First-principles data

With r2SCAN, we obtain for Zr3NiPt2ZnGa2 (Amm2, orthorhombic) a dNN(Ni–Ga) of 2.47 angstrom, a dNN(Ni–Zn) of 2.53 angstrom, a dNN(Pt–Ga) of 2.71 angstrom and a dNN(Zr–Pt) of 2.79 angstrom.
With r2SCAN, we obtain for Ag2Be2F7 (C2/m, monoclinic) a dNN(Be–F) of 1.54 angstrom and a dNN(Ag–F) of 2.21 angstrom.
Calculations on Mg2MnSe3 (Imm2, orthorhombic) with r2SCAN+rVV10 yield a dNN(Mn–Se) of 2.53 angstrom and a dNN(Mg–Se) of 2.56 angstrom.
With r2SCAN, we obtain for CaMgGe (P-62m) a dNN(Mg–Ge) of 2.78 angstrom and a dNN(Ca–Ge) of 3.09 angstrom.
Calculations on C11H15N3O3 (P-1) with r2SCAN+rVV10 yield a dNN(H–O) of 1.03 angstrom, a dNN(H–N) of 1.05 angstrom, a dNN(C–H) of 1.08 angstrom, a dNN(C–N) of 1.16 angstrom, a dNN(C–O) of 1.25 angstrom and a shortest C–C distance of 1.39 angstrom.
With r2SCAN+rVV10, we obtain for Fr2Hg3Cl8 (Cm) a dNN(Hg–Cl) of 2.36 angstrom and a dNN(Fr–Cl) of 3.49 angstrom.
With r2SCAN, we obtain for Li2YbGeOS3 (Cm, monoclinic) a dNN(Ge–O) of 1.78 angstrom, a dNN(Li–O) of 1.99 angstrom, a dNN(Ge–S) of 2.21 angstrom and a dNN(Yb–O) of 2.33 angstrom.
Calculations on Na2Tl3InI6 (C2/m) with r2SCAN+rVV10 yield a dNN(Na–I) of 3.19 angstrom, a dNN(In–I) of 3.38 angstrom and a dNN(Tl–I) of 3.40 angstrom.
With r2SCAN, we obtain for Zr3AlC (Pm-3m) a dNN(Zr–C) of 2.26 angstrom and a dNN(Zr–Al) of 3.19 angstrom.
Calculations on C17H6F4I2N2O (P-1, triclinic) with r2SCAN+rVV10 yield a dNN(C–H) of 1.08 angstrom, a dNN(C–O) of 1.22 angstrom, a dNN(C–N) of 1.32 angstrom, a dNN(C–F) of 1.33 angstrom, a shortest C–C distance of 1.38 angstrom and a dNN(C–I) of 2.08 angstrom.
With r2SCAN, we obtain for La5YS6 (C2/m) a dNN(Y–S) of 2.81 angstrom and a dNN(La–S) of 2.92 angstrom.
Calculations on Nd4O4Se3 (Amm2, orthorhombic) with r2SCAN yield a dNN(Nd–O) of 2.31 angstrom and a shortest Se–Se distance of 2.48 angstrom.
With r2SCAN, we obtain for Sr2Pd3Si (R-3m, rhombohedral) a dNN(Pd–Si) of 2.66 angstrom and a dNN(Sr–Pd) of 3.05 angstrom.
With r2SCAN+rVV10, we obtain for Rb2PbZnI6 (R3) a dNN(Zn–I) of 2.54 angstrom, a dNN(Pb–I) of 3.01 angstrom and a dNN(Rb–I) of 3.60 angstrom.
Calculations on Mn2PdTe6 (P-31m, trigonal) with r2SCAN+rVV10 yield a dNN(Mn–Te) of 2.72 angstrom and a dNN(Pd–Te) of 2.72 angstrom.
With r2SCAN+rVV10, we obtain for CsNa2GdBr6 (R3, rhombohedral) a dNN(Gd–Br) of 2.84 angstrom, a dNN(Na–Br) of 2.89 angstrom and a dNN(Cs–Br) of 3.47 angstrom.
Calculations on CaPt3P (P4/nmm, tetragonal) with r2SCAN yield a dNN(Pt–P) of 2.20 angstrom and a dNN(Ca–Pt) of 2.94 angstrom.
With r2SCAN, we obtain for NaBaRh4P4 (Cmmm, orthorhombic) a dNN(Rh–P) of 2.32 angstrom, a dNN(Na–P) of 3.31 angstrom and a dNN(Ba–P) of 3.32 angstrom.
With r2SCAN, we obtain for TiRu6Si5 (Cmmm, orthorhombic) a dNN(Ru–Si) of 2.50 angstrom and a dNN(Ti–Ru) of 2.57 angstrom.
Calculations on Y4U2O11 (C2) with r2SCAN+U yield a dNN(U–O) of 2.15 angstrom and a dNN(Y–O) of 2.24 angstrom.
Calculations on FrAuSe2 (P4/mbm) with r2SCAN+rVV10 yield a dNN(Au–Se) of 2.49 angstrom and a dNN(Fr–Se) of 3.74 angstrom.
With r2SCAN+rVV10, we obtain for C12H9Cl2CuN3S (Cc, monoclinic) a dNN(N–H) of 1.02 angstrom, a dNN(C–H) of 1.08 angstrom, a dNN(C–N) of 1.31 angstrom, a shortest C–C distance of 1.38 angstrom, a dNN(N–S) of 1.71 angstrom and a dNN(Cu–N) of 1.98 angstrom.
Calculations on Cs2Pd3S4 (Fmmm, orthorhombic) with r2SCAN+rVV10 yield a dNN(Pd–S) of 2.35 angstrom and a dNN(Cs–S) of 3.61 angstrom.
With r2SCAN+U, we obtain for Ra2FePaO6 (Fm-3m, cubic) a dNN(Fe–O) of 2.08 angstrom, a dNN(Pa–O) of 2.18 angstrom and a dNN(Ra–O) of 3.01 angstrom.